Computed values

According to MACE-MPA-0 (machine-learned potential), KRuPb2O6 [P2_1/c] (remark: doubtful) has a unit-cell volume (20 atoms) of 311.3 Å³.
According to MACE-MPA-0 (machine-learned potential), SrSi2 [P-3m1] has a unit-cell volume (Z = 1) of 69.96 Å³.
At the DFT-r2SCAN level, BaMgSnWO6 [R3m] shows a unit-cell volume (hexagonal axes) of 399.3 Å³ and a number of atoms in the cell of 30.
According to DFT-r2SCAN, TiNiCu2 [I4/mmm] has a unit-cell volume of 97.68 Å³ and a number of atoms in the cell of 8.